Calculated properties

Q: What does DFT (r2SCAN) give for ScPd2Sb [Fm-3m]?
A: The volume is 17.7 Å³/atom.

Task: estimate the r²SCAN+rVV10, from the optical spectrum result for 1T-Nb2CS2 [P-3m1].
Answer: plasma energy of the free electrons 3.88 eV

Q: What does DFT-PBEsol give for rock-salt LaSe [Fm-3m] (remark: doubtful)?
A: The resistivity at 300 K is 18.3 μΩ cm.
Experiment gives LaSe (Fm-3m) a resistivity of 50 μΩ cm (NaCl type).

Q: What does DFT-PBEsol give for A15 Mo3Si [Pm-3n]?
A: The lowest optical phonon at the zone centre (negative if imaginary) is 146.3 cm⁻¹, the electron-phonon coupling constant λ is 0.408 and the electrons' mean free path at 300 K is 7.636 nm.

Task: estimate the DFT (LDA) result for Ca2SeS [P4/mmm].
Answer: longitudinal speed of sound in a polycrystal 5.816 km/s, transverse speed of sound in a polycrystal 3.452 km/s and elastic Debye temperature 400.6 K

Q: What does DFT (r2SCAN) give for NaHgTl2 [P4/mmm]?
A: The magnetic moment is 0.00 μB/atom.

Task: estimate the DFT-PBEsol result for Ta2ReTc intermetallic [Fm-3m].
Answer: resistivity at 300 K 3.9 μΩ cm

Q: What does PBE0@PBE give for the rubidium tin arsenide RbSnAs [P6_3mc] (remark: doubtful: the step to a band edge, which was taken from another method's bands, may not hold here)?
A: The computed band gap is 0.96 eV.

Q: What does r²SCAN+rVV10 give for Sr3Cu4 intermetallic [R-3m]?
A: The formation energy is -0.03 eV/atom.

Task: estimate the BLYP result for pyrite-type MgTe2 (remark: doubtful).
Answer: electron effective mass 0.66 m_e

Q: What does DFT (r2SCAN) give for Pa2CuGa6 intermetallic [Fm-3m]?
A: The formation energy is -0.33 eV/atom.

Q: What does VASP (PBEsol with hybrid band edges) give for GeSi:Ga (50% Si, N_Ga = 10^20.1 cm⁻³, T_growth = 900 °C)?
A: The log10 of the holes per cm³ is 20.10, the acceptor level is 0.0256 eV and the supersaturation is -0.0697 eV.

Task: estimate the DFT (r2SCAN) result for the strontium niobium oxide SrNb3O6 [P6_322].
Answer: magnetic moment 0.00 μB/atom

Task: estimate the PBE+D3(BJ) result for a freestanding sheet of PtSSe (bilayer, one layer rotated by 180°, Se directly above Pt).
Answer: binding energy of the two layers 0.491 J/m²

Q: What does PBE+D3(BJ) give for the tungsten sulfide WS2 [P6_3/mmc] (biaxial ε_∥ = -1%, (0001) plane)?
A: The static dielectric constant is 11.6.

Q: What does rev-vdW-DF2 give for tetragonal LaBiOS2?
A: The density is 6.23 g/cm³ and the energy above competing phases is 1 meV/atom.

Task: estimate the DFT-PBEsol result for rock-salt SnSb (remark: doubtful).
Answer: mean linear thermal expansion coefficient at 300 K 16.87 10⁻⁶/K
In the lab, SnSb (phase not stated) shows a linear thermal expansion coefficient of 15.8 10⁻⁶/K (298 K).

Task: estimate the DFT-PBEsol result for Ta3HfC4 [P4/mmm].
Answer: volume 11.2 Å³/atom

Q: What does PBE+D3(BJ) give for a freestanding sheet of BiScSTe2 [R3m] (2-layer-thick film)?
A: The cleavage energy is 0.77 J/m2.

Q: What does DFT (r2SCAN) give for LuRhSn intermetallic [Pnma]?
A: The density is 10.84 g/cm³, the energy above competing phases is 24 meV/atom, the cohesive energy is 5.24 eV/atom and the states at Fermi level is 0.45 per eV per atom.

Q: What does r²SCAN+rVV10 give for thortveitite-type Cr2P2O7?
A: The formation energy is -2.28 eV/atom.

Q: What does DFT (r2SCAN) give for the potassium cobalt thallium hydride K2CoTlH6 [Fm-3m]?
A: The formation energy is -0.17 eV/atom.

Task: estimate the DFT-PBEsol result for the zirconium tantalum carbide Zr2TaC3 [I4/mmm] (remark: without LO-TO splitting).
Answer: highest zone-center phonon 650 cm-1

Task: estimate the r²SCAN, for the best-conducting or the mean polarisation result for D023 MgAg3.
Answer: energy of the lowest plasmon for the best-conducting or the mean polarisation 7.38 eV